Simulation summary

orthorhombic MoFe5Pt6 (Immm)
functional: r2SCAN
volume of the unit cell (Z = 2): 338.9 Å³

Na3Sc3Ag6AsP5 (P3)
functional: PET-MAD-S 1.6 (machine-learned potential)
volume of the unit cell: 333.4 Å³
number of atoms in the cell: 18

orthorhombic Ra2BiFeS5 (Pnma)
functional: r2SCAN+rVV10
volume of the unit cell (36 atoms): 1007 Å³

monoclinic Be2CdZnTe4 (Cm)
functional: revPBE+D3
volume of the unit cell: 421.7 Å³
number of formula units Z: 2

TaW7Se16 (P-6m2)
functional: r2SCAN+rVV10
volume of the unit cell (24 atoms): 498.0 Å³
volume per atom: 20.75 Å³

monoclinic CaSO4·2H2O (C2/c)
functional: r2SCAN+rVV10
volume of the unit cell (Z = 4): 478.1 Å³

tetragonal CsNaMg2As2 (P4mm)
functional: r2SCAN
volume of the unit cell: 175.1 Å³
number of formula units Z: 1
volume per atom: 29.19 Å³

Cd3STe2 (Imm2)
functional: PBEsol
volume of the unit cell: 369.1 Å³
number of formula units Z: 2

GaSb
functional: PBE+D3(BJ)
volume of the unit cell (Z = 4): 235.1 Å³
volume per atom: 29.39 Å³

Ga4P3As (Amm2)
functional: PET-OMat-S (machine-learned potential)
volume of the unit cell (16 atoms): 345.0 Å³

orthorhombic Ba2SnO4 (Pbam)
functional: PBE
volume of the unit cell: 242.6 Å³
number of atoms in the cell: 14
volume per atom: 17.33 Å³

tetragonal BaAgAl (P4/nmm)
functional: HSEsol
volume of the unit cell (6 atoms): 174.2 Å³
volume per atom: 29.03 Å³